Computed values

Q: What does r2SCAN give for NaDyPb2 [P4/mmm]?
A: The density is 9.22 g/cm³ and the states at Fermi level is 0.356 per eV per atom.

Task: estimate the r2SCAN result for KCd [P63/mmc, No. 194].
Answer: density 3.50 g/cm³ and states at Fermi level 0.46 per eV per atom